DFT results

When La16CuAu23Al7I (P1) is calculated with r2SCAN, the magnetic moment per atom is 0.00 Bohr magnetons per atom.

We ran r2SCAN on Ag2MgGeO4 (Pc) and found that its electronic dielectric permittivity εel (r2SCAN meta-GGA) is 4.06.